Computed values

Q: What does optB86b-vdW give for RuN2O2F4 in C2/m?
A: The volume of the unit cell is 236.9 Å³, the number of formula units Z is 2 and the volume per atom is 13.16 Å³.

Task: estimate the r2SCAN+rVV10 result for K2CdSnO4 in C2, monoclinic.
Answer: unit cell volume (Z = 2) 274.4 Å³

Task: estimate the GAM result for Zn3InGaSe6 in R3m, rhombohedral.
Answer: cell volume V (hexagonal axes, Z = 3) 873.7 Å³

Q: What does PBE give for CdZnTe2 in R3m?
A: The cell volume V (hexagonal axes) is 393.8 Å³, the number of formula units Z is 3 and the volume per atom is 32.82 Å³.

Q: What does rigid-ion Morse (force field) give for BaSr2Ti3O9 in Cmmm, orthorhombic?
A: The volume of the unit cell is 369.7 Å³, the number of atoms in the cell is 30 and the volume per atom is 12.32 Å³.

Q: What does BEEF-vdW give for ScPd in Pm-3m?
A: The volume of the unit cell is 36.90 Å³, the number of atoms in the cell is 2 and the volume per atom is 18.45 Å³.

Q: What does LDA give for In2GaTe3 in C2/m, monoclinic?
A: The unit-cell volume is 653.9 Å³ and the number of formula units Z is 4.

Q: What does PBE give for herzenbergite (SnS)?
A: The volume of the conventional unit cell is 205.7 Å³ and the number of formula units Z is 4.

Q: What does PET-MAD-S 1.6 (machine-learned potential) give for Sr3Zn in P4/mmm, tetragonal?
A: The unit-cell volume is 167.2 Å³ and the number of atoms in the cell is 4.

Task: estimate the PET-OMat-S (machine-learned potential) result for β-MoGe2 in I4/mmm.
Answer: conventional cell volume 92.29 Å³, number of formula units Z 2 and volume per atom 15.38 Å³

Task: estimate the r2SCAN+rVV10 result for CsAcSeS in R3m.
Answer: unit cell volume (hexagonal axes) 436.7 Å³ and number of formula units Z 3

Q: What does HISS give for ordered MgS0.25Te0.75 in Amm2, orthorhombic?
A: The cell volume (16 atoms) is 487.3 Å³ and the volume per atom is 30.46 Å³.

Q: What does MS1 give for MgCuPd2 in P4/mmm, tetragonal?
A: The unit cell volume is 56.27 Å³, the number of formula units Z is 1 and the volume per atom is 14.07 Å³.

Q: What does LDA give for Ag2I3 in R-3c, rhombohedral (remark: doubtful: it relaxed to a cell whose proportions differ from the given one's by over 8%)?
A: The cell volume V (hexagonal axes, Z = 6) is 865.5 Å³.

Task: estimate the PBE result for 1T-NiTe2.
Answer: unit cell volume (Z = 1) 69.96 Å³

Task: estimate the PET-OMAD-S (machine-learned potential) result for Hf3TaCN3 in Pmm2, orthorhombic.
Answer: cell volume V (Z = 1) 90.52 Å³ and volume per atom 11.32 Å³

Q: What does PET-OMAD-S (machine-learned potential) give for ZrTiMo4N6 in P-3m1, trigonal?
A: The unit-cell volume is 120.7 Å³ and the number of formula units Z is 1.

Task: estimate the r2SCAN result for ScMn2Fe4Ga2Ge2Si2 in Immm, orthorhombic.
Answer: conventional cell volume (Z = 2) 347.1 Å³ and volume per atom 13.35 Å³

Task: estimate the PBEsol result for ZrTe in P-6m2, hexagonal.
Answer: volume of the conventional unit cell (Z = 1) 46.59 Å³ and volume per atom 23.30 Å³

Task: estimate the PBEsol result for L12 TaIr3 in Pm-3m.
Answer: volume of the conventional unit cell (4 atoms) 58.65 Å³ and volume per atom 14.66 Å³

Task: estimate the r2SCAN+rVV10 result for Hf2B3Sb in P-3m1, trigonal.
Answer: unit cell volume 165.6 Å³ and number of formula units Z 2

Task: estimate the LDA result for ordered In0.8Ga0.2P0.8As0.2 in Imm2, orthorhombic.
Answer: unit cell volume 486.3 Å³ and number of atoms in the cell 20

Task: estimate the LAK result for TiNbMoAl in P4mm, tetragonal.
Answer: volume of the unit cell (Z = 1) 68.07 Å³

Q: What does r2SCAN-L give for NiCu12Ga3 in P6_3/mmc, hexagonal?
A: The unit-cell volume is 386.6 Å³ and the number of formula units Z is 2.